Calculations on Al5As4Sb in I-4 with vdW-DF2 yield an E_form of -0.59 eV per atom. Calculations on W3P in I-42m with r2SCAN yield a first-neighbor distance r(W–P) of 2.43 Å. Calculations on zinc silicate (Zn2SiO4) in Pbca with r²SCAN with spin–orbit coupling yield a valence-band spin splitting Δ_v of 0.00 meV, a valence-band spin-splitting strength α_v of 0.00 eV Å, a conduction-band spin splitting Δ_c of 0.00 meV and a linear spin-splitting coefficient of the conduction band of 0.00 eV Å. Calculations on the (110) surface of V5RhPt4 in P4/mmm (3.8 Å film) with HSE12s yield a calculated bandgap of 0.00 eV. Calculations on Cu6ScO8Cl in Fm-3m with r2SCAN yield a R(450 nm) of 26 %, a R(550 nm) of 28 %, a R(633 nm) of 27 % and a R(650 nm) of 26 %. Calculations on NaLi2BP2O8 in P-1 with r2SCAN yield a valence-band separation E_v1 − E_v2 of 0.00 eV. With r2SCAN, we obtain for ScCo2As2 in P4/nmm a ρλ along the worst axis of 26.4 ×10⁻¹⁶ Ω m² and a spin polarisation of the current of 22 %. Calculations on Ti2VSi2 in P4/mbm (uniaxial [110] strain of -1%) with HSE06 yield a minimum optical phonon frequency ω_min at the Γ point (imaginary modes negative) of 150.4 cm-1. With r²SCAN+rVV10, we obtain for Cs4HTeBr in I4mm a Cs 5p orbital occupancy per atom of 6.0, a centroid of the occupied Cs 5p PDOS (E_VBM = 0) of -8.76 eV, a H 1s orbital occupancy per atom of 1.7, a centroid of the occupied H 1s PDOS (E_VBM = 0) of -0.92 eV, a Te 5s orbital occupancy per atom of 1.8 and a centroid of the occupied Te 5s PDOS (E_VBM = 0) of -8.77 eV. With r2SCAN, we obtain for the (11-22) surface of Pd6S in P-31c a surface energy γ of 1.20 J m-2. With r²SCAN+rVV10, we obtain for Fr2CdTe2 in Ibam a principal component of the electric field gradient at the francium site of -7.86 ×10²¹ V/m², a Fr-site field-gradient asymmetry parameter of 0.99, a principal component of the electric field gradient at the cadmium site of -1.91 ×10²¹ V/m², a Cd-site field-gradient asymmetry parameter of 0.78, a principal component of the electric field gradient at the tellurium site of -22.3 ×10²¹ V/m² and a Te-site field-gradient asymmetry parameter of 0.08. Calculations on NbPt2 in Immm with HSEsol yield a minimum optical phonon frequency ω_min at the Γ point (imaginary modes negative) of 111.3 cm-1.